## calcium hexafluorozirconate (CaZrF6) in #148
r²SCAN+rVV10 results
largest stress-optical coefficient: 19.9 per TPa
highest AO figure of merit for longitudinal acoustic waves: 22.67 10⁻¹⁵ s³/kg
Brillouin figure (n⁷p²/ρv)_max: 164.4 10⁻⁹ m² s/kg